Calculated properties

hybrid DFT (HSE06) run on cubic indium oxide, calcium dopant on an indium site (Ca_In) (remark: the host may rearrange around Ca_In(+1); shallow levels aren't counted) finished: most positive stable net charge = 1 e
hybrid DFT (HSE06) run on c-boron nitride, boron monovacancy (V_B) (remark: shallow levels aren't counted) finished: most positive stable net charge = 1 e
hybrid DFT (HSE06) run on zinc-blende CdTe in F-43m, As on Te's site (remark: the host may rearrange around As_Te(+1); shallow levels aren't counted) finished: most positive stable net charge = 1 e
hybrid DFT (HSE06) run on ferroelectric orthorhombic hafnium oxide, titanium dopant on a hafnium site (Ti_Hf) (remark: the host may rearrange around Ti_Hf(+2); shallow levels aren't counted) finished: most positive stable net charge = 2 e